Q: What does r²SCAN give for monoclinic Sc3Nb2C4 in C2/m, #12?
A: The mean Bader charge (Sc) is 1.71 e, the mean Bader charge (Nb) is 1.36 e and the mean Bader charge (C) is -1.96 e.

Task: estimate the r²SCAN result for monoclinic Ti4Rh3Pt2 in C2/m, #12.
Answer: mean Bader basin volume (Ti) 9.4 Å³, mean Bader basin volume (Rh) 18.6 Å³ and mean Bader basin volume (Pt) 21.1 Å³